Calculated properties

Formula	Space group	Theory	Unit cell volume (5 atoms) [Å³]
Zr2ScMgN	P4/mmm	HSE06	90.72